## ZnSn2O3 (No. 11)
PBE+D3(BJ) results
cell volume (12 atoms): 207.9 Å³
volume per atom: 17.33 Å³

## InCd2AgS4 (No. 31)
DFT (r2SCAN) results
cell volume (16 atoms): 400.6 Å³

## Zr2Sc2LuCsN6 (No. 164)
DFT (PBEsol) results
cell volume: 161.3 Å³
number of atoms in the cell: 12
volume per atom: 13.44 Å³

## rock-salt CaTe (No. 225)
PET-OMat-S (machine-learned potential) results
cell volume (8 atoms): 262.1 Å³